At the GGA-PBEsol level, RuSnBa2O6 (space group P4/mmm) (remark: another spin order may be lower) shows a total magnetic moment per formula unit of 0.95 μB.
At the r²SCAN level, Al3ZnV12 (space group Pmmm) shows a total magnetic moment per formula unit of 7.69 μB.
According to r²SCAN, Co5Al3 (space group Cmmm) has a total magnetic moment per formula unit of 5.97 μB.
According to GGA-PBEsol, antiperovskite InTi3N has a total magnetic moment per formula unit of 0.00 μB.